DFT results

RaAgF4 in I4/mcm, tetragonal by DFT (r2SCAN) -> theoretical VBM–CBM gap 1.30 eV
AlAs0.25Sb0.75/Hg0.25Zn0.75Te on GaSb(110) by HSE06 with spin–orbit coupling (remark: this method failed a lab check: barrier for electrons) -> electron barrier from AlAs0.25Sb0.75 into Hg0.25Zn0.75Te -0.245 eV
Ba5P4 in Cmce, orthorhombic by GW (G0W0@r2SCAN) -> theoretical Eg^dir 1.89 eV, Z(VBM) 0.74, Z factor at the conduction band edge 0.77, theoretical band gap with SOC 1.66 eV, theoretical smallest direct gap including spin–orbit coupling (SOC) 1.88 eV
ZnGeP1.786As0.214 in I-42d, tetragonal, random solid solution by hybrid DFT (HSE06) -> theoretical VBM–CBM gap 1.84 eV